H₅K₃Zn in I4/mcm by DFT (r2SCAN) → mean Bader basin volume (K) 22.0 Å³, mean Bader basin volume (Zn) 17.3 Å³, mean Bader basin volume (H) 14.3 Å³
CaPPd₃ in P4/nmm by DFT (r2SCAN) → mean Bader basin volume (Ca) 13.2 Å³, mean Bader basin volume (Pd) 19.5 Å³, mean Bader basin volume (P) 16.4 Å³
AsCaPt in I4₁md by DFT (r2SCAN) → mean Bader basin volume (Ca) 13.5 Å³, mean Bader basin volume (Pt) 27.0 Å³, mean Bader basin volume (As) 23.3 Å³
Mg₂O₈Pt₃ in C2/m by DFT (r2SCAN) → mean Bader basin volume (Mg) 5.3 Å³, mean Bader basin volume (Pt) 12.7 Å³, mean Bader basin volume (O) 12.8 Å³
C₂₄H₂₂FeN₄O₂ in P-1 by r2SCAN+rVV10 → mean Bader basin volume (N) 14.1 Å³, mean Bader basin volume (H) 6.1 Å³, mean Bader basin volume (Fe) 10.1 Å³, mean Bader basin volume (C) 9.7 Å³, mean Bader basin volume (O) 18.0 Å³
PdTe₂V in Pmna by r2SCAN+rVV10 → mean Bader basin volume (Pd) 18.1 Å³, mean Bader basin volume (V) 12.0 Å³, mean Bader basin volume (Te) 32.1 Å³
CF₃FrO in P2₁/c by DFT (r2SCAN) → mean Bader basin volume (Fr) 41.6 Å³, mean Bader basin volume (C) 2.2 Å³, mean Bader basin volume (O) 18.2 Å³, mean Bader basin volume (F) 16.4 Å³
NaCl-type NTb by DFT (r2SCAN) → mean Bader basin volume (Tb) 14.5 Å³, mean Bader basin volume (N) 15.4 Å³
La₃Pd₁₂Ta in P4/mmm by DFT (r2SCAN) → mean Bader basin volume (La) 18.0 Å³, mean Bader basin volume (Ta) 13.4 Å³, mean Bader basin volume (Pd) 17.9 Å³
BrIPuSe₂ in P-1 by r2SCAN+rVV10 → mean Bader basin volume (Pu) 19.6 Å³, mean Bader basin volume (Se) 31.3 Å³, mean Bader basin volume (I) 45.3 Å³, mean Bader basin volume (Br) 35.6 Å³
La₂MnNi₉ in P4/mmm by DFT (r2SCAN) → mean Bader basin volume (La) 17.8 Å³, mean Bader basin volume (Mn) 10.6 Å³, mean Bader basin volume (Ni) 13.3 Å³
InPdRh₂Sc₄ in R-3m by DFT (r2SCAN) → mean Bader basin volume (Sc) 11.0 Å³, mean Bader basin volume (Rh) 26.5 Å³, mean Bader basin volume (Pd) 24.0 Å³, mean Bader basin volume (In) 25.5 Å³
Li₃CmI₆ in C2 by r2SCAN+rVV10 → mean Bader basin volume (Li) 4.3 Å³, mean Bader basin volume (Cm) 21.2 Å³, mean Bader basin volume (I) 49.8 Å³
IrMgPdY in F-43m by DFT (r2SCAN) → mean Bader basin volume (Y) 13.5 Å³, mean Bader basin volume (Mg) 5.8 Å³, mean Bader basin volume (Ir) 29.6 Å³, mean Bader basin volume (Pd) 23.5 Å³
Cr₄Mo in I4/m by DFT (r2SCAN) → mean Bader basin volume (Mo) 17.0 Å³, mean Bader basin volume (Cr) 12.6 Å³
ordered TaW₀.₅Mo₀.₅ in Fm-3m by DFT (r2SCAN) → mean Bader basin volume (Ta) 15.1 Å³, mean Bader basin volume (W) 19.5 Å³, mean Bader basin volume (Mo) 17.2 Å³